DFT results

| Crystal | Symmetry | Case | Method | Result |
|---|---|---|---|---|
| La₃WO₆(BO₃) | P6₃, #173 | calculated at 300 K | r2SCAN | 50% quantile of the κL-weighted phonon frequency distribution for a 100 nm grain size 62 cm^-1; 90% quantile of the κL-weighted phonon frequency distribution for a 100 nm grain size 389 cm^-1 |
| LaPt₂Au₁₀ | Fmmm, #69 | - | r2SCAN | La 5d projected DOS at the Fermi level (states/eV per La atom) 0.47; La 4f projected DOS at the Fermi level (states/eV per La atom) 0.068; Pt 5d projected DOS at the Fermi level (states/eV per Pt atom) 0.45; Au 5d projected DOS at the Fermi level (states/eV per Au atom) 0.10 |
| Ba2NdSbO6 | R-3 | self-trapped electron | r2SCAN | E_trap 0.76 eV; depth of the level below the bottom of the conduction band 2.10 eV; lattice distortion energy 1.34 eV |
| LaMgRhSi₂ | I-4m2, #119 | - | r2SCAN | first-neighbor distance r(Si–Si) 2.43 Å; dNN(Mg–Si) 2.57 Å; dNN(Rh–Si) 2.57 Å; dNN(La–Si) 3.19 Å |
| BaBi₇Ti₆O₂₄ | P1, #1 | - | r2SCAN | stiffness coefficient c45 0.0 GPa; stiffness coefficient c46 1.7 GPa; stiffness coefficient c56 -7.8 GPa |
| Li₂TlAlSe₂S₂ | C2, #5 | - | HSE06 | E_f -1.0 eV per atom |
| C20H34N4O18U2 | P-1 | - | r2SCAN+rVV10 shifted to the HSE06 gap | refractive index n at 41° from [010] (λ = 589 nm) 1.66; n (λ = 589 nm, E at 41° to a) 1.68; refractive index n for 589 nm light polarised at 47° to the c axis 1.69 |
| TaNb₂B₄ | Immm, #71 | - | r2SCAN | shear modulus μ 217 GPa; elastic modulus (E) 522 GPa; Poisson's ratio (μ) 0.20; crystal density 9.35 g/cm³; bulk modulus −V(∂P/∂V) 291 GPa; universal anisotropic index 0.09 |